Q: What does PBE+U give for CaNi2O3 in Immm?
A: The magnetic moment per formula unit is 0.00 μB.

Task: estimate the DFT (r2SCAN) result for Cr$_{2}$Si in P-3m1 (remark: doubtful).
Answer: total spin moment 2.00 μB per formula unit